formula & symmetry & system & method & remark & result \\
\hline
LaCoSb2(100) & P4/nmm, #129 & slab thickness = 10.9 Å & PBEsol+DMFT & - & γ 17.056 mJ/(mol K²) \\
BaAu2Si2 & Fddd, #70 & - & r2SCAN & - & energy above hull (E_hull) 36 meV/atom; energy of cohesion 4.14 eV atom⁻¹; electronic DOS g(EF) 0.29 per eV per atom; Sommerfeld constant without mass enhancement 3.40 mJ/(mol K²); density 8.49 g/cm^3; formation energy per atom including spin-orbit coupling -0.514 eV atom⁻¹ \\
a-CoHf (atomic ratio Co:Hf = 89:11) & - & - & r2SCAN & a learned potential made the glass; some cells are partly ordered & lattice vibrational entropy at 300 K 3.82 k_B per atom; zero-point vibrational energy 33.9 meV/atom \\
silver tantalate (AgTaO3) & R-3, #148 & - & r2SCAN & - & Cv(50 K) 29.5 J/(mol K); Cv(100 K) 52.5 J/(mol K); Cv(200 K) 82.0 J/(mol K); Cv(298 K) 98.5 J/(mol K); Cv(600 K) 116.5 J/(mol K); Cv(1000 K) 121.5 J/(mol K) \\
Ba3Ag4Zn2 & C2/m, #12 & - & r2SCAN & - & energy above hull (E_hull) 15 meV/atom; energy of cohesion 2.54 eV atom⁻¹; electronic DOS g(EF) 0.67 per eV per atom; Sommerfeld constant without mass enhancement 14.31 mJ/(mol K²); density 6.14 g/cm^3 \\
TaHS2 & R3m, #160 & - & r2SCAN+rVV10, harmonic & - & edge wavenumber ratio ν_high/ν_low for the first gap in the r2SCAN lattice vibration spectrum (1 in the absence of a gap) 1.25; zero-point vibrational energy (ZPVE) from the r2SCAN meta-GGA 94.7 meV/atom; vibrational contribution to the entropy at 298 K using the r²SCAN functional 73.2 J/(mol K) \\
Mg4Ag15Ga & P4/mmm, #123 & - & r2SCAN & - & energy above hull (E_hull) 10 meV/atom; energy of cohesion 2.73 eV atom⁻¹; electronic DOS g(EF) 0.29 per eV per atom; Sommerfeld constant without mass enhancement 13.4 mJ/(mol K²); density 8.54 g/cm^3 \\
amorphous B60N27H8Si5 at 2.475 g/cm³ & - & - & r2SCAN+rVV10 & a learned potential made the glass & lattice vibrational entropy at 300 K 0.850 k_B per atom; zero-point vibrational energy 143 meV/atom \\
Na2LiTaNb2O6 & R3m, #160 & - & r2SCAN, harmonic, at constant volume & - & CV(298 K) from r2SCAN harmonic phonons 228 J/(mol K) \\
Pd3Bi with Au on 12 of 24 Pd sites & - & - & r2SCAN & it fails the test of stability & volumetric change from elements to compound -11.3 %; enthalpy of formation from the elements -0.126 eV/atom; E_hull (compound itself excluded from the hull) 0.053 eV/atom \\
Ta3Mo3Sb2 & R32, #155 & at the lattice parameters of V3Mo3Sb2 & PBEsol+DMFT & - & γ 9.376 mJ/(mol K²) \\
Sn4SbAsSe2 & P2/m & - & r2SCAN+rVV10 & - & energy above hull (E_hull) 83 meV/atom; energy of cohesion 3.33 eV atom⁻¹; electronic DOS g(EF) 0.57 per eV per atom; Sommerfeld constant without mass enhancement 10.72 mJ/(mol K²); density 6.59 g/cm^3; formation energy per atom including spin-orbit coupling -0.178 eV atom⁻¹ \\